{"compound": "orthorhombic La4NiIr3", "space_group": "No. 25", "method": "r2SCAN meta-GGA", "remark": "metallic, and in good metals electrons carry most of the heat", "K/G": 3.70, "longitudinal speed of sound [km s⁻¹]": 3.24, "transverse wave speed cT [km s⁻¹]": 1.44, "average speed of sound [km s⁻¹]": 1.63, "θD [K]": 168, "minimum lattice thermal conductivity [W/m-K]": 0.41}
{"compound": "Sn3O4", "space_group": "P21/c", "system": "-1% uniaxial strain along [001]", "method": "DFT-LDA", "average volume per atom [Å3/atom]": 15.6}
{"compound": "cubic Cu3AsS4", "space_group": "No. 215", "method": "revTPSS", "electronic DOS in a window of about ±0.2 eV centered on the Fermi energy [states/eV per atom]": 0.294}
{"compound": "trigonal Mn2Al2Si", "space_group": "No. 164", "method": "MACE-MPA-0 (machine-learned potential)", "bulk modulus B [GPa]": 113}
{"compound": "tetragonal Pd8Ag", "space_group": "No. 139", "method": "r2SCAN meta-GGA", "bulk modulus B [GPa]": 171}
{"compound": "orthorhombic Sr4Pt3Au", "space_group": "No. 25", "method": "r2SCAN meta-GGA", "bare intraband plasma frequency ħω_p [eV]": 3.34, "lowest bare plasma energy over all polarisations [eV]": 2.42, "lowest plasmon frequency [eV]": 6.89, "fraction of incident sunlight absorbed by an opaque specimen [%]": 56, "T_lum (film thickness 10 nm) [%]": 32, "spectral width of the hyperbolic regime [eV]": 0.00}
{"compound": "tetragonal FeBON", "space_group": "No. 129", "method": "r2SCAN meta-GGA", "d(log moment)/d(log volume)": 1.78, "bulk modulus (K) [GPa]": 224}
{"compound": "monoclinic Sr2YBiO6", "space_group": "No. 14", "system": "absolute temperature 300 K", "method": "r2SCAN meta-GGA", "heat-carrier mean free path (median) [nm]": 45, "κ-weighted median phonon speed [km s⁻¹]": 3.0, "median phonon lifetime (heat-carrying modes) [ps]": 12}